Computed values

Compound	Symmetry	System	Functional	Remark	Result
CuPt6Pd2	P-6m2, #187	-	DFT-r2SCAN	-	per-atom electron population of the occupied Pd(4d) states 9.3; centroid of the occupied Pd 4d PDOS (E_F = 0) -2.62 eV; per-atom electron population of the occupied Pt(5d) states 8.9; centroid of the occupied Pt 5d PDOS (E_F = 0) -3.28 eV; per-atom electron population of the occupied Cu(3d) states 9.8; centroid of the occupied Cu 3d PDOS (E_F = 0) -2.19 eV
LaCuO3	R-3c	-	DFT-r2SCAN	-	Cu–O nearest-neighbor distance 1.95 Å; La–O nearest-neighbor distance 2.46 Å
Ta6TiC3S6	C2/m, #12	-	DFT-r2SCAN	-	μ_0M_s 0.069 T; spin polarization at the Fermi level 27 %
zinc silicate-III	-	n-type carriers	HSE06 + spin-orbit coupling	-	S at carrier concentration 1e+18 cm⁻³ and T = 300 K -371 μV K⁻¹; S at carrier concentration 1e+19 cm⁻³ and T = 300 K -184 μV K⁻¹; S at carrier concentration 1e+20 cm⁻³ and T = 300 K -54 μV K⁻¹
PtNi	P-6m2, #187	-	DFT-r2SCAN	-	density of states at the Fermi level with spin-orbit coupling 1.15 per eV per atom; SOC-corrected cohesive energy 4.88 eV atom⁻¹
Ag2BaSi2	P4/nmm, #129	-	DFT-r2SCAN	-	hyperbolic bandwidth 0.00 eV; average interband ε₂ between 800 and 2500 nm 25
Zn(HSeO3)2·2H2O	P21/c, #14	hole-type charge carriers	r²SCAN + spin-orbit coupling	The holes are so heavy that they may hop rather than move in bands, which the calculation assumes	S at carrier concentration 1e+18 cm⁻³ and T = 900 K 864 μV K⁻¹; S at carrier concentration 1e+19 cm⁻³ and T = 900 K 666 μV K⁻¹; S at carrier concentration 1e+20 cm⁻³ and T = 900 K 468 μV K⁻¹; S at carrier concentration 1e+21 cm⁻³ and T = 900 K 269 μV K⁻¹
PrRhSi	P4/nmm	-	PET-OMat-S (machine-learned potential)	-	softest optical mode frequency at q = 0 (negative if unstable) 102.6 cm^-1
Ge/Hg0.125Zn0.875S0.0625Se0.9375 on GaAs(110)	-	-	HSE06 + spin-orbit coupling	this method failed a lab check: barrier for electrons	conduction band offset (Hg0.125Zn0.875S0.0625Se0.9375 relative to Ge) -0.118 eV
Ca2(C2O4)(O2)	C2/m	-	an optimally tuned hybrid	-	computed E_gap 5.64 eV
BaGa2O3S	Imm2	holes	r²SCAN + spin-orbit coupling	The holes are so heavy that they may hop rather than move in bands, which the calculation assumes	(S²σ/τ)_max at room temperature 8.6 ×10¹⁰ W/(m K² s); (S²σ/τ)_max at T = 600 K 6.7 ×10¹⁰ W/(m K² s); (S²σ/τ)_max at T = 900 K 7.8 ×10¹⁰ W/(m K² s)
SnPb2CaTe4	P4/mmm, #123	-1.2% (001) biaxial strain	DFT-r2SCAN	-	E_strain 3.783 meV atom⁻¹; average in-plane stress (tensile positive) -1.542 GPa